Computed values

We ran r2SCAN on the (110) face of cubic Mg6MnS8 [Fm-3m] (outermost layer a half-occupied layer of S, subsurface a half-occupied layer of Mg, a half-occupied layer of S and Mg2MnS4) and found that its unoccupied surface-state depth (E_c − E_ss) is 0.35 eV and its direction-averaged surface stress (tensile positive) is 0.5 N/m.
We ran r2SCAN on the (102) face of tetragonal LaZn2PN4 [I-42m] (outermost layer N, subsurface N and LaZn2P) and found that its unoccupied surface-state depth (E_c − E_ss) is 0.18 eV and its direction-averaged surface stress (tensile positive) is -0.3 N/m.
We ran r2SCAN on the (100) surface of Ho3GaO6 [Cmc21] (ending in half a plane of O over Ho, half a plane of O and HoGaO2) (remark: 4f levels left out) and found that its unoccupied surface-state depth (E_c − E_ss) is 0.71 eV and its direction-averaged surface stress (tensile positive) is -0.4 N/m.
We ran r2SCAN on the (001) face of triclinic CuCd2(PO4)2 [P-1] (outermost layer O, subsurface O and Cd) and found that its unoccupied surface-state depth (E_c − E_ss) is 0.12 eV and its direction-averaged surface stress (tensile positive) is 0.7 N/m.
We ran r2SCAN on the (01-18) face of delafossite CuAlO2 [R-3m] (outermost layer O, subsurface CuAl) and found that its unoccupied surface-state depth (E_c − E_ss) is 1.29 eV and its direction-averaged surface stress (tensile positive) is 1.3 N/m.
We ran r2SCAN+U on the (01-12) face of rhombohedral CoZrF6 (outermost layer a half-occupied layer of F, subsurface 2 F and CoZr) and found that its unoccupied surface-state depth (E_c − E_ss) is 0.31 eV and its direction-averaged surface stress (tensile positive) is 0.1 N/m.